First-principles data

At the r2SCAN+D4 level, InK2Cl5 [C2, #5] shows a unit cell volume (Z = 2) of 543.4 Å³.
According to DFT (PBEsol), PbMgLi2 [Fm-3m, #225] has a unit cell volume (Z = 4) of 306.9 Å³.